DFT results

Q: What does GGA-PBEsol give for tetragonal Li$_2$Au$_2$SnSb (space group P-4m2, no. 115)?
A: The magnetic moment is 0.00 Bohr magnetons per atom.

Task: estimate the r2SCAN meta-GGA result for tetragonal VPd$_6$Ga (space group P4/mmm, no. 123).
Answer: V 3d orbital occupancy per atom 3.6, DOS-weighted average of E − E$_F$ over occupied V 3d states -1.99 eV, Pd 4d orbital occupancy per atom 9.3, DOS-weighted average of E − E$_F$ over occupied Pd 4d states -2.95 eV, Ga 4s orbital occupancy per atom 1.3 and DOS-weighted average of E − E$_F$ over occupied Ga 4s states -6.38 eV

Task: estimate the r2SCAN+rVV10 result for monoclinic Be$_2$ICl$_3$ (space group Cm, no. 8).
Answer: hole mass along an axis tilted 23° from [10−1] 5.9 m_e, hole effective mass along the b axis 11 m_e and hole mass along an axis tilted 20° from [101] 17 m_e

Task: estimate the r2SCAN meta-GGA result for monoclinic CmNbO$_4$ (space group P2/c, no. 13).
Answer: effective mass of electrons at an angle of 2° to [10−1] 1.8 m_e, electron effective mass along [101] 3.0 m_e and electron effective mass m$_e$* along the b direction 3.3 m_e

Q: What does r2SCAN meta-GGA give for B2 CoSi (uniaxially strained by -0.8% along [001])?
A: The mean atomic volume is 10.5 Å³ per atom.

Task: estimate the r2SCAN with HSE06's shift result for melt-quenched amorphous In$_{0.54}$Ga$_{0.19}$Al$_{0.14}$Sn$_{0.13}$O$_{1.565}$ (remark: a learned potential made the glass).
Answer: real part of the refractive index at 633 nm 2.018

Task: estimate the r2SCAN meta-GGA result for hexagonal ZrPtGa (space group P-62m, no. 189).
Answer: Ga NQCC (absolute value) 10.2 MHz and highest zero-field quadrupole resonance frequency of the Ga nuclei 5.68 MHz

Q: What does r2SCAN+rVV10 give for tetragonal Ag$_3$SbSe$_4$ (space group I-42m, no. 121)?
A: The solar energy absorption of an opaque layer is 71 %, the daylight transmittance of a 10 nm film is 64 %, the spectral width of the indefinite-permittivity range is 0.00 eV and the mean interband ε″ (800–2500 nm) is 7.4.

Task: estimate the HSE06 hybrid DFT result for the (001) orthorhombic LiBa$_3$Ru$_2$O$_9$ surface (space group Cmcm, no. 63) (BaO$_3$-terminated, with Ru beneath, from the bulk band edges).
Answer: surface EA 4.70 eV

Q: What does r2SCAN meta-GGA give for tetragonal ScHfZnGa (space group P4mm, no. 99)?
A: The interband ε$_2$ at 0.5 eV is 43, the interband ε$_2$ at 0.75 eV is 27, the interband ε$_2$ at 1 eV is 21, the interband ε$_2$ at 1.25 eV is 27, the interband ε$_2$ at 1.5 eV is 38 and the interband ε$_2$ at 2 eV is 31.

Q: What does r2SCAN meta-GGA give for the (10-10) trigonal Ni$_2$Al$_2$Si surface (space group P-3m1, no. 164) (NSP calculation)?
A: The WF is 4.88 eV.

Task: estimate the r2SCAN meta-GGA result for trigonal Gd$_2$CF$_2$ (space group P-3m1, no. 164).
Answer: E(VB) − E(VB−1) in the spin channel of the valence-band maximum 0.00 eV

Task: estimate the r2SCAN+rVV10 shifted to the HSE06 gap result for NpO2I (space group P21/m).
Answer: index of refraction at 589 nm along a principal axis tilted 4° from a 2.57, RI at 589 nm (17° from the c axis) 3.35 and n(589 nm, E nearly ⊥ ac) 3.72

Task: estimate the r2SCAN + spin-orbit coupling result for BiInO4 (space group P2/c) (remark: The undoped crystal's own electrons and holes change the coefficient by 10 μV/K or more up to 10¹⁹ per cm³ at 300 K, up to 10²⁰ at 600 K and up to 10²¹ at 900 K, and the second set's often at heavier doping and lower temperature too. Those values, of which some even have their sign reversed, hang on the gap, and on giving electrons and holes the same relaxation time. r2SCAN usually makes a gap too narrow. HSE06 gives these bands a gap of 1.16 eV).
Answer: Seebeck coefficient S of the undoped material in its most conductive direction at 300 K -305 uV/K, Seebeck coefficient S of the undoped material in its most conductive direction at 600 K -166 uV/K, Seebeck coefficient S of the undoped material in its most conductive direction at 900 K -138 uV/K, 300 K undoped thermopower along the axis of second-highest σ -356 uV/K, 600 K undoped thermopower along the axis of second-highest σ -178 uV/K and 900 K undoped thermopower along the axis of second-highest σ -138 uV/K

Task: estimate the r2SCAN meta-GGA result for tetragonal La$_2$Co$_3$RuGe$_4$ (space group P-4m2, no. 115).
Answer: magnetic moment 0.16 Bohr magnetons per atom

Task: estimate the HSE06 hybrid DFT result for monoclinic MgMnI$_4$ (space group C2/m, no. 12).
Answer: magnitude of the largest Mn magnetic moment within atomic spheres 4.63 μ_B